Computed values

Ba8Fe8O21 (P1) / r2SCAN+U shifted to the HSE06 gap / refractive index at long wavelengths: 2.35 / electronic permittivity: 5.50 / refractive index at 589 nm: 2.89 / birefringence at long wavelengths: 0.191 / birefringence at 589 nm: 0.947 / onset of direct absorption at 1 per μm: 1.59 eV